* YGeF7 (#14): r2SCAN shifted to the HSE06 gap RI (λ = 589 nm, ⊥ ab plane) 1.46, refractive index along the b axis at 589 nm 1.46, n_a(589 nm) 1.47
* Ac4CuO7 (#12): r2SCAN shifted to the HSE06 gap 589 nm refractive index for polarization 66° off the c-axis 1.97, real part of the refractive index at 589 nm with the electric field 23° off the a axis 2.05, refractive index along the b axis at 589 nm 2.63
* CdInBr2F (P21/m): r2SCAN+rVV10 shifted to the HSE06 gap real part of the refractive index at 589 nm with the electric field 31° off the a axis 2.03, refractive index along the b axis at 589 nm 2.15, 589 nm refractive index for polarization 52° off the c-axis 2.18
* Sr2CaSnSe4 (#10): r2SCAN+rVV10 shifted to the HSE06 gap real part of the refractive index at 589 nm with the electric field 7° off the a axis 2.78, refractive index at 589 nm approximately along c* 2.83, refractive index along the b axis at 589 nm 2.84